{"formula": "Sc₅CN₄", "sg": "I4/m", "xc": "r²SCAN", "resistivity times mean free path along worst axis [×10⁻¹⁶ Ω m²]": 31.9}
{"formula": "Zr₂TiNi₂Pd₂As₄", "sg": "Pm", "xc": "r²SCAN", "resistivity times mean free path along worst axis [×10⁻¹⁶ Ω m²]": 144}
{"formula": "Ba₂Ga₅Ge₃", "sg": "Ibam", "xc": "r²SCAN", "resistivity times mean free path along worst axis [×10⁻¹⁶ Ω m²]": 92.7}
{"formula": "Sc₄SbTe₄", "sg": "C2/m", "xc": "r2SCAN+rVV10", "resistivity times mean free path along worst axis [×10⁻¹⁶ Ω m²]": 45.7}
{"formula": "Sc₃NiAl₃Sn₂", "sg": "P6̄2m", "xc": "r²SCAN", "resistivity times mean free path along worst axis [×10⁻¹⁶ Ω m²]": 28.1}
{"formula": "SrNb₂As₂", "sg": "I4/mmm", "xc": "r²SCAN", "resistivity times mean free path along worst axis [×10⁻¹⁶ Ω m²]": 44.4}
{"formula": "Rb₂AgCuCl₆", "sg": "I4/mmm", "xc": "r2SCAN+U+rVV10", "resistivity times mean free path along worst axis [×10⁻¹⁶ Ω m²]": 97.0}
{"formula": "Ti2WZn", "sg": "P4/mmm", "xc": "r²SCAN", "resistivity times mean free path along worst axis [×10⁻¹⁶ Ω m²]": 12.4}
{"formula": "Sc₄CoAu", "sg": "C2/c", "xc": "r²SCAN", "resistivity times mean free path along worst axis [×10⁻¹⁶ Ω m²]": 28.9}
{"formula": "Ni₂PdCu₅", "sg": "C2/m", "xc": "r²SCAN", "resistivity times mean free path along worst axis [×10⁻¹⁶ Ω m²]": 9.69}
{"formula": "Ag₂CuSiS₄", "sg": "I4̄", "xc": "r²SCAN", "resistivity times mean free path along worst axis [×10⁻¹⁶ Ω m²]": 46.0, "spin polarisation of current [%]": -76}
{"formula": "ZrNbMo₁₄", "sg": "Cmmm", "xc": "r²SCAN", "resistivity times mean free path along worst axis [×10⁻¹⁶ Ω m²]": 9.56}
{"formula": "HfNbMo2", "sg": "P4/mmm", "xc": "r²SCAN", "resistivity times mean free path along worst axis [×10⁻¹⁶ Ω m²]": 6.14}
{"formula": "Au₄Zn₈Ga", "sg": "Pmm2", "xc": "r²SCAN", "resistivity times mean free path along worst axis [×10⁻¹⁶ Ω m²]": 18.8}
{"formula": "HfZrB₄", "sg": "Pmmm", "xc": "r²SCAN", "resistivity times mean free path along worst axis [×10⁻¹⁶ Ω m²]": 24.0}
{"formula": "Y₆AsP₃Se₂", "sg": "C2/m", "xc": "r²SCAN", "resistivity times mean free path along worst axis [×10⁻¹⁶ Ω m²]": 24.8}